{"formula": "ordered Ba0.5Sr0.5O", "sg": "P4/mmm", "xc": "DFT-r2SCAN", "average QTAIM atomic volume of Ba [Å³]": 23.7, "average QTAIM atomic volume of Sr [Å³]": 18.3, "average QTAIM atomic volume of O [Å³]": 17.8}
{"formula": "Pb2ZrTiO6", "sg": "Pmm2", "case": "(001)-plane biaxial strain: +1.5%, cell clamped out of plane", "xc": "DFT-PBEsol", "calculated bandgap energy [eV]": 2.27}
{"formula": "Fe5Co3", "sg": "Imm2", "xc": "DFT-r2SCAN", "average volume per atom [Å^3/atom]": 11.4}
{"formula": "La2SiO4(CN2)", "sg": "P-1", "xc": "DFT-r2SCAN", "ω_LO,max [cm⁻¹]": 2121}
{"formula": "Au3InGa2O6", "sg": "P6_3/mcm", "case": "temperature: 300, grain: 50", "xc": "Boltzmann equation in PET-MAD, on a structure that the potential relaxed and DFT didn't", "orientationally averaged κ_ph at room temperature from the BTE with MLIP force constants [W/m·K]": 14.60, "BTE-calculated κ_latt in the direction of easiest heat flow at room temperature (ML interatomic potential) [W/m·K]": 20.72, "κ_L along the lowest-κ direction at room temperature (MLIP, BTE) [W/m·K]": 11.54, "anisotropy factor κ_lat(max)/κ_lat(min) at room temperature from the BTE with MLIP force constants": 1.80, "directionally averaged lattice thermal conductivity κ_L of the isotopically pure crystal at room temperature from the phonon BTE with an ML potential [W/m·K]": 14.82, "average phonon broadening relative to mode frequency at room temperature from the BTE with a machine-learning force field [%]": 1.51}
{"formula": "ZnYSn2", "sg": "I4/mmm", "xc": "DFT-PBEsol", "softest optical mode frequency at q = 0 (negative if unstable) [cm⁻¹]": 39.77, "phonon contribution to the basal-plane electrical resistivity at room temperature [micro-ohm cm]": 12.87, "phonon resistivity ρ_ph parallel to c at room temperature [micro-ohm cm]": 17.04, "electron-phonon coupling constant λ": 0.385, "electronic mean free path at room temperature [nm]": 10.44}
{"formula": "rhombohedral KLuS2(10-14)/β-TeO3(01-12)", "xc": "r2SCAN+rVV10", "work of separation [J m-2]": 1.65, "shortest interfacial contact distance [angstrom]": 1.69, "interface dipole [eV]": -4.08}
{"formula": "Sr8P5Se", "sg": "I-4", "xc": "r2SCAN+rVV10", "450 nm reflectance [%]": 35, "550 nm reflectance [%]": 24, "633 nm reflectance [%]": 20, "650 nm reflectance [%]": 19}
{"formula": "Ba3Pd3Au2", "sg": "Cmcm", "xc": "DFT-r2SCAN", "interband part of Im ε(ω) at a photon energy of 0.5 eV": 33, "interband part of Im ε(ω) at a photon energy of 0.75 eV": 27, "interband part of Im ε(ω) at a photon energy of 1 eV": 20, "interband part of Im ε(ω) at a photon energy of 1.25 eV": 17, "interband part of Im ε(ω) at a photon energy of 1.5 eV": 13, "interband part of Im ε(ω) at a photon energy of 2 eV": 11}
{"formula": "LiCe2AgO2Te2", "sg": "P-4m2", "xc": "DFT-r2SCAN", "electron effective mass [m_0]": 2.80}
{"formula": "Mn5Si3-type Zr5Si3", "sg": "P63/mcm", "case": "Ta substituting for Zr (8-fold site), 1 in 20", "xc": "SCAN+rVV10", "remark": "doubtful: it includes the strain energy of another functional's geometry", "substitution energy [eV]": 0.42}
{"formula": "Sr4SeSTe2", "sg": "Pmm2", "xc": "PET-OMat-S (machine-learned potential)", "formation energy per atom [eV atom⁻¹]": -1.90}
{"formula": "YNi2Si2", "sg": "I4/mmm", "xc": "r2SCAN+rVV10", "crystallographic density D_x [g/cm³]": 5.94, "decomposition energy ΔE_d (compound minus competing phases) [meV atom⁻¹]": -59, "E_coh [eV atom⁻¹]": 5.64, "DOS(E_F) [per eV per atom]": 0.60}
{"formula": "Ta5Si3 contact on Si(001), with Bi segregation", "xc": "DFT-r2SCAN", "γ_int [J m-2]": 1.70}
{"formula": "CsTlCu2Ge2Se6", "sg": "P4cc", "xc": "DFT-HSE06", "average volume per atom [Å^3/atom]": 30.0}
{"formula": "RhAsS", "sg": "P2_13", "xc": "DFT-r2SCAN", "wavenumber of the most intense infrared band [cm⁻¹]": 275, "infrared intensity I_IR of the strongest IR-active phonon [km/mol]": 305, "total infrared intensity [km/mol]": 631, "ω_LO,max [cm⁻¹]": 384}
{"formula": "ZnMn4Se8", "sg": "F-43m", "xc": "DFT-HSE06", "calculated energy gap for one spin direction [eV]": 1.86}
{"formula": "Ti(PO4)F", "sg": "C2/c", "case": "temp. 600 K", "xc": "DFT-r2SCAN", "lattice thermal conductivity along the a axis within a single 100 nm grain [W/m·K]": 4.4, "intragranular κ_lat along the b axis (grain size 100 nm) [W/m·K]": 1.8, "c-axis lattice thermal conductivity of a single 100 nm grain [W/m·K]": 3.9}
{"formula": "MgY4Rh5", "sg": "P4/mmm", "case": "neutral Rh vacancy (site 1 of 3), 40-atom cell, from the pure elements", "xc": "SevenNet-l3i5 (machine-learned potential)", "E_form [eV]": 1.48}
{"formula": "YbAu4", "sg": "C2/m", "case": "Cd substituting for Au, 1 in 24", "xc": "DFT-r2SCAN", "substitution energy [eV]": -0.01}
{"formula": "NbSeO5", "sg": "P1", "xc": "r2SCAN+rVV10", "effective electron mass at 14° to the [10−1] direction [m_0]": 2.2, "effective electron mass at 9° to the [111] direction [m_0]": 2.6, "effective electron mass at 24° to the [1−10] direction [m_0]": 7.9}
{"formula": "Sr2Pt3AlSi4", "sg": "P-4m2", "xc": "DFT-r2SCAN", "D(E_F) with spin-orbit interaction [per eV per atom]": 0.35}
{"formula": "LaMnGeO5", "sg": "P-1", "xc": "DFT-HSE06", "electronic dielectric constant": 4.10, "optical refractive index": 2.02, "birefringence magnitude": 0.184, "below-gap reflectance": 0.115, "electronic dipole polarizability [Å³ per formula unit]": 12.4}
{"formula": "LaYAgZn", "sg": "P4mm", "xc": "PET-MAD-S 1.6 (machine-learned potential)", "formation energy per atom [eV atom⁻¹]": -0.33}